First-principles data

* LiInSeTe (space group P3m1): DFT (PBEsol) unit cell volume (Z = 1) 96.72 Å³
* CsIn₂NbSe₆ (space group P1): HSEsol unit cell volume (10 atoms) 313.8 Å³, volume per atom 31.38 Å³
* ReSTe (space group F4̄3m): DFT (r2SCAN) unit cell volume 1041 Å³, number of formula units Z 16
* Ca₃MgHf₃ZrO₁₂ (space group P1): DFT (r2SCAN) unit cell volume (20 atoms) 248.0 Å³
* LaWN₃ (space group C2/m): hybrid DFT (HSE06) unit cell volume 317.2 Å³, number of formula units Z 4, volume per atom 15.86 Å³
* Ca₆Al₂O (space group C2/m): DFT (r2SCAN) unit cell volume 484.0 Å³, number of formula units Z 2
* CsTaO3 (space group Pbcm): PBE0 unit cell volume (Z = 4) 434.6 Å³
* GeSi₂C₂Sn (space group I4̄m2): DFT (PBEsol) unit cell volume 183.7 Å³, number of formula units Z 2
* IrPt4 (space group I4/m): HSEsol unit cell volume (10 atoms) 145.7 Å³
* Tl3BO3 (space group P63/m): DFT (LDA) unit cell volume (14 atoms) 261.2 Å³
* TaIrSi₂ (space group Pmc2₁): optPBE-vdW unit cell volume (8 atoms) 120.3 Å³, volume per atom 15.04 Å³
* TlAg₄Te₃ (space group P4/mmm): DFT (PBEsol) unit cell volume (8 atoms) 203.1 Å³